Cs3PSeS2 (#9); DFT-r2SCAN; energy relative to the Cm order with 67% unlike pairs -0.744 meV/atom
Cu2ZnSiSSe3 (Cm), Cm order with 50% unlike pairs; PET-OMAD-S (machine-learned potential); energy relative to the Cm order with 67% unlike pairs 2.385 meV/atom
Ag2CdSiSTe3 (#1), P1 order with 50% unlike pairs; DFT-PBEsol; energy relative to the Cm order with 67% unlike pairs 3.973 meV/atom